DFT results

HSE06 with spin–orbit coupling gives Pt3Sb [I4/mmm] an intrinsic electrical conductivity divided by the relaxation time at 300 K of 75 ×10¹⁸ per Ω m s, an intrinsic electrical conductivity divided by the relaxation time at 600 K of 76 ×10¹⁸ per Ω m s and an intrinsic electrical conductivity divided by the relaxation time at 900 K of 78 ×10¹⁸ per Ω m s.